DFT results

optB86b-vdW gives 1T-NbTe2 a cell volume V (3 atoms) of 79.17 Å³.

DFT (PBEsol) predicts that tetragonal BInN2 in #115 has a unit cell volume (Z = 1) of 39.50 Å³ and a volume per atom of 9.875 Å³.

DFT (PBE) predicts that CeTa4B4C in Immm has a unit cell volume of 250.4 Å³ and a number of atoms in the cell of 20.

optB86b-vdW gives trigonal Bi4GeTe7 in #164 a volume of the unit cell (Z = 1) of 399.7 Å³.

HSE06 hybrid DFT predicts that AgCd2GaO4 in Pmn21 has a volume of the unit cell (Z = 2) of 240.9 Å³.

r2SCAN meta-GGA predicts that NiIrP in Pnma has a unit cell volume of 153.4 Å³ and a number of atoms in the cell of 12.

DFT (PBEsol) predicts that hexagonal AlRu3SnY in #187 has a conventional cell volume (6 atoms) of 107.2 Å³.

r2SCAN meta-GGA predicts that orthorhombic Ni5Pt6V in #65 has a unit cell volume of 317.3 Å³ and a number of formula units Z of 2.

r2SCAN meta-GGA gives orthorhombic O5WZn2 in #63 a unit cell volume of 391.7 Å³, a number of atoms in the cell of 32 and a volume per atom of 12.24 Å³.

N12 gives Na2AgAuTe2 in P-6m2 a volume of the unit cell (6 atoms) of 158.3 Å³ and a volume per atom of 26.38 Å³.

PET-OMat-S (machine-learned potential) predicts that AgAl3In2Se8 in P-4 has a unit-cell volume (14 atoms) of 384.9 Å³.

rVV10 gives rhombohedral AsLiZn in #166 a conventional cell volume (hexagonal axes, Z = 6) of 370.5 Å³ and a volume per atom of 20.58 Å³.